Computed values

Compound & Symmetry & Theory & Result \\
\hline
Na$_{6}$H$_{4}$IBr & C2/m & hybrid DFT (HSE06) & unit cell volume (Z = 2) 481.3 Å³ \\
Ag2SiSe3 & P21/c & DFT (r2SCAN) & unit cell volume (Z = 4) 585.1 Å³ \\
CsH$_{4}$F$_{5}$ & Fdd2 & DFT (r2SCAN) & unit cell volume 1092 Å³; number of atoms in the cell 80 \\
Zn$_{2}$Cl$_{3}$Br & P$\bar{6}$m2 & PBEsol+D3(BJ) & unit cell volume (6 atoms) 147.6 Å³ \\